Simulation summary

Ca2O4Pt in Cmmm, No. 65, electrons as charge carriers
functional: HSE06 with spin–orbit coupling
Seebeck coefficient at 900 K and a carrier concentration of 1e+18 cm⁻³: -796 uV/K
Seebeck coefficient at 900 K and a carrier concentration of 1e+19 cm⁻³: -598 uV/K
Seebeck coefficient at 900 K and a carrier concentration of 1e+20 cm⁻³: -400 uV/K
Seebeck coefficient at 900 K and a carrier concentration of 1e+21 cm⁻³: -206 uV/K

GaLiO6Si2 clinopyroxene in C2/c, No. 15, hole carriers
functional: r2SCAN with spin–orbit coupling
Seebeck coefficient at 900 K and a carrier concentration of 1e+18 cm⁻³: 839 uV/K
Seebeck coefficient at 900 K and a carrier concentration of 1e+19 cm⁻³: 640 uV/K
Seebeck coefficient at 900 K and a carrier concentration of 1e+20 cm⁻³: 442 uV/K
Seebeck coefficient at 900 K and a carrier concentration of 1e+21 cm⁻³: 245 uV/K

GeK2Se3 in P-1, No. 2, electrons as charge carriers
functional: HSE06 with spin–orbit coupling
Seebeck coefficient at 900 K and a carrier concentration of 1e+18 cm⁻³: -689 uV/K
Seebeck coefficient at 900 K and a carrier concentration of 1e+19 cm⁻³: -491 uV/K
Seebeck coefficient at 900 K and a carrier concentration of 1e+20 cm⁻³: -294 uV/K
Seebeck coefficient at 900 K and a carrier concentration of 1e+21 cm⁻³: -102 uV/K

SeTe4Zn5 in P3m1, No. 156, hole carriers
functional: HSE06 with spin–orbit coupling
Seebeck coefficient at 900 K and a carrier concentration of 1e+18 cm⁻³: 520 uV/K
Seebeck coefficient at 900 K and a carrier concentration of 1e+19 cm⁻³: 328 uV/K
Seebeck coefficient at 900 K and a carrier concentration of 1e+20 cm⁻³: 175 uV/K

K6Si2O7 in P21/c, holes
functional: r2SCAN with spin–orbit coupling
remark: The holes are so heavy that they may hop rather than move in bands, which the calculation assumes
Seebeck coefficient at 900 K and a carrier concentration of 1e+18 cm⁻³: 823 uV/K
Seebeck coefficient at 900 K and a carrier concentration of 1e+19 cm⁻³: 624 uV/K
Seebeck coefficient at 900 K and a carrier concentration of 1e+20 cm⁻³: 426 uV/K
Seebeck coefficient at 900 K and a carrier concentration of 1e+21 cm⁻³: 225 uV/K

GaInMgTe4 in I-4, No. 82, electrons as charge carriers
functional: HSE06 with spin–orbit coupling
Seebeck coefficient at 900 K and a carrier concentration of 1e+18 cm⁻³: -672 uV/K
Seebeck coefficient at 900 K and a carrier concentration of 1e+19 cm⁻³: -475 uV/K
Seebeck coefficient at 900 K and a carrier concentration of 1e+20 cm⁻³: -285 uV/K
Seebeck coefficient at 900 K and a carrier concentration of 1e+21 cm⁻³: -131 uV/K

Sr3Mg2Cu2Sb4 in P-3m1, holes
functional: HSE06 with spin–orbit coupling
Seebeck coefficient at 900 K and a carrier concentration of 1e+18 cm⁻³: 202 uV/K
Seebeck coefficient at 900 K and a carrier concentration of 1e+19 cm⁻³: 253 uV/K
Seebeck coefficient at 900 K and a carrier concentration of 1e+20 cm⁻³: 112 uV/K

PbZnF6 in R-3, holes
functional: r2SCAN with spin–orbit coupling
Seebeck coefficient at 900 K and a carrier concentration of 1e+18 cm⁻³: 846 uV/K
Seebeck coefficient at 900 K and a carrier concentration of 1e+19 cm⁻³: 648 uV/K
Seebeck coefficient at 900 K and a carrier concentration of 1e+20 cm⁻³: 449 uV/K
Seebeck coefficient at 900 K and a carrier concentration of 1e+21 cm⁻³: 249 uV/K

CCsNS in Pnma, No. 62, electrons as charge carriers
functional: r2SCAN with spin–orbit coupling
Seebeck coefficient at 900 K and a carrier concentration of 1e+18 cm⁻³: -750 uV/K
Seebeck coefficient at 900 K and a carrier concentration of 1e+19 cm⁻³: -552 uV/K
Seebeck coefficient at 900 K and a carrier concentration of 1e+20 cm⁻³: -354 uV/K
Seebeck coefficient at 900 K and a carrier concentration of 1e+21 cm⁻³: -165 uV/K

C14H24Ag2F4O4S4 in P-1, No. 2, electrons as charge carriers
functional: r2SCAN with spin–orbit coupling
remark: The electrons are so heavy that they may hop rather than move in bands, which the calculation assumes
Seebeck coefficient at 900 K and a carrier concentration of 1e+18 cm⁻³: -726 uV/K
Seebeck coefficient at 900 K and a carrier concentration of 1e+19 cm⁻³: -527 uV/K
Seebeck coefficient at 900 K and a carrier concentration of 1e+20 cm⁻³: -327 uV/K
Seebeck coefficient at 900 K and a carrier concentration of 1e+21 cm⁻³: -116 uV/K

S3Sb2 in R-3m, No. 166, electrons as charge carriers
functional: HSE06 with spin–orbit coupling
Seebeck coefficient at 900 K and a carrier concentration of 1e+18 cm⁻³: -305 uV/K
Seebeck coefficient at 900 K and a carrier concentration of 1e+19 cm⁻³: -313 uV/K
Seebeck coefficient at 900 K and a carrier concentration of 1e+20 cm⁻³: -139 uV/K

Na3Ga(HPO4)(PO4)(OH) in C2/m, electrons
functional: HSE06 with spin–orbit coupling
Seebeck coefficient at 900 K and a carrier concentration of 1e+18 cm⁻³: -545 uV/K
Seebeck coefficient at 900 K and a carrier concentration of 1e+19 cm⁻³: -348 uV/K
Seebeck coefficient at 900 K and a carrier concentration of 1e+20 cm⁻³: -165 uV/K

Ba2O6TeZn in R-3m, No. 166, electrons as charge carriers
functional: HSE06 with spin–orbit coupling
Seebeck coefficient at 900 K and a carrier concentration of 1e+18 cm⁻³: -525 uV/K
Seebeck coefficient at 900 K and a carrier concentration of 1e+19 cm⁻³: -329 uV/K
Seebeck coefficient at 900 K and a carrier concentration of 1e+20 cm⁻³: -152 uV/K

gamma-N4Sn3, hole carriers
functional: r2SCAN with spin–orbit coupling
remark: The undoped crystal's own electrons and holes change the coefficient by 10 μV/K or more up to 10¹⁹ per cm³ at 900 K, and the second set's often at heavier doping and lower temperature too. Those values, of which some even have their sign reversed, hang on the gap, and on giving electrons and holes the same relaxation time. r2SCAN usually makes a gap too narrow. HSE06 gives these bands a gap of 1.64 eV
Seebeck coefficient at 900 K and a carrier concentration of 1e+18 cm⁻³: -181 uV/K
Seebeck coefficient at 900 K and a carrier concentration of 1e+19 cm⁻³: 639 uV/K
Seebeck coefficient at 900 K and a carrier concentration of 1e+20 cm⁻³: 503 uV/K
Seebeck coefficient at 900 K and a carrier concentration of 1e+21 cm⁻³: 304 uV/K

ε-InSe, electrons as charge carriers
functional: r2SCAN with spin–orbit coupling
Seebeck coefficient at 900 K and a carrier concentration of 1e+18 cm⁻³: -369 uV/K
Seebeck coefficient at 900 K and a carrier concentration of 1e+19 cm⁻³: -192 uV/K
Seebeck coefficient at 900 K and a carrier concentration of 1e+20 cm⁻³: -82 uV/K

PbS4Tl2Zr in C2/c, No. 15, hole carriers
functional: r2SCAN with spin–orbit coupling
remark: The undoped crystal's own electrons and holes change the coefficient by 10 μV/K or more up to 10¹⁸ per cm³ at 900 K, and the second set's often at heavier doping and lower temperature too. Those values hang on the gap, and on giving electrons and holes the same relaxation time. r2SCAN usually makes a gap too narrow. HSE06 gives these bands a gap of 1.19 eV
Seebeck coefficient at 900 K and a carrier concentration of 1e+18 cm⁻³: 528 uV/K
Seebeck coefficient at 900 K and a carrier concentration of 1e+19 cm⁻³: 349 uV/K
Seebeck coefficient at 900 K and a carrier concentration of 1e+20 cm⁻³: 179 uV/K
Seebeck coefficient at 900 K and a carrier concentration of 1e+21 cm⁻³: 86 uV/K

B2O9S2 in C2, No. 5, electrons as charge carriers
functional: HSE06 with spin–orbit coupling
Seebeck coefficient at 900 K and a carrier concentration of 1e+18 cm⁻³: -576 uV/K
Seebeck coefficient at 900 K and a carrier concentration of 1e+19 cm⁻³: -378 uV/K
Seebeck coefficient at 900 K and a carrier concentration of 1e+20 cm⁻³: -190 uV/K
Seebeck coefficient at 900 K and a carrier concentration of 1e+21 cm⁻³: -50 uV/K

S3TeZr2 in C2/m, No. 12, electrons as charge carriers
functional: r2SCAN with spin–orbit coupling
remark: The undoped crystal's own electrons and holes change the coefficient by 10 μV/K or more up to 10¹⁹ per cm³ at 300 K, up to 10²⁰ at 600 K and up to 10²¹ at 900 K, and the second set's often at heavier doping and lower temperature too. Those values, of which some even have their sign reversed, hang on the gap, and on giving electrons and holes the same relaxation time. r2SCAN usually makes a gap too narrow. HSE06 gives these bands a gap of 0.39 eV
Seebeck coefficient at 900 K and a carrier concentration of 1e+18 cm⁻³: 59 uV/K
Seebeck coefficient at 900 K and a carrier concentration of 1e+19 cm⁻³: 53 uV/K
Seebeck coefficient at 900 K and a carrier concentration of 1e+20 cm⁻³: -24 uV/K
Seebeck coefficient at 900 K and a carrier concentration of 1e+21 cm⁻³: -150 uV/K

S3SeW2 in Pm, No. 6, electrons as charge carriers
functional: HSE06 with spin–orbit coupling
Seebeck coefficient at 900 K and a carrier concentration of 1e+18 cm⁻³: -701 uV/K
Seebeck coefficient at 900 K and a carrier concentration of 1e+19 cm⁻³: -504 uV/K
Seebeck coefficient at 900 K and a carrier concentration of 1e+20 cm⁻³: -313 uV/K
Seebeck coefficient at 900 K and a carrier concentration of 1e+21 cm⁻³: -154 uV/K

Ba2GeSe4 in P21/m, No. 11, hole carriers
functional: r2SCAN with spin–orbit coupling
Seebeck coefficient at 900 K and a carrier concentration of 1e+18 cm⁻³: 657 uV/K
Seebeck coefficient at 900 K and a carrier concentration of 1e+19 cm⁻³: 459 uV/K
Seebeck coefficient at 900 K and a carrier concentration of 1e+20 cm⁻³: 264 uV/K
Seebeck coefficient at 900 K and a carrier concentration of 1e+21 cm⁻³: 95 uV/K

BaTe2O6 in Cmcm, electrons
functional: r2SCAN with spin–orbit coupling
Seebeck coefficient at 900 K and a carrier concentration of 1e+18 cm⁻³: -661 uV/K
Seebeck coefficient at 900 K and a carrier concentration of 1e+19 cm⁻³: -463 uV/K
Seebeck coefficient at 900 K and a carrier concentration of 1e+20 cm⁻³: -268 uV/K
Seebeck coefficient at 900 K and a carrier concentration of 1e+21 cm⁻³: -98 uV/K

AgCuIn2Te4 in I-42m, No. 121, hole carriers
functional: r2SCAN with spin–orbit coupling
remark: The undoped crystal's own electrons and holes change the coefficient by 10 μV/K or more up to 10¹⁸ per cm³ at 300 K, up to 10¹⁹ at 600 K and up to 10²⁰ at 900 K, and the second set's often at heavier doping and lower temperature too. Those values, of which some even have their sign reversed, hang on the gap, and on giving electrons and holes the same relaxation time. r2SCAN usually makes a gap too narrow. HSE06 gives these bands a gap of 0.52 eV
Seebeck coefficient at 900 K and a carrier concentration of 1e+18 cm⁻³: -108 uV/K
Seebeck coefficient at 900 K and a carrier concentration of 1e+19 cm⁻³: -16 uV/K
Seebeck coefficient at 900 K and a carrier concentration of 1e+20 cm⁻³: 203 uV/K
Seebeck coefficient at 900 K and a carrier concentration of 1e+21 cm⁻³: 95 uV/K

CsHS in I4/m, No. 87, hole carriers
functional: r2SCAN with spin–orbit coupling
Seebeck coefficient at 900 K and a carrier concentration of 1e+18 cm⁻³: 830 uV/K
Seebeck coefficient at 900 K and a carrier concentration of 1e+19 cm⁻³: 632 uV/K
Seebeck coefficient at 900 K and a carrier concentration of 1e+20 cm⁻³: 435 uV/K
Seebeck coefficient at 900 K and a carrier concentration of 1e+21 cm⁻³: 246 uV/K

α-B3NdO6, hole carriers
functional: HSE06
Seebeck coefficient at 900 K and a carrier concentration of 1e+18 cm⁻³: 791 uV/K
Seebeck coefficient at 900 K and a carrier concentration of 1e+19 cm⁻³: 592 uV/K
Seebeck coefficient at 900 K and a carrier concentration of 1e+20 cm⁻³: 394 uV/K
Seebeck coefficient at 900 K and a carrier concentration of 1e+21 cm⁻³: 201 uV/K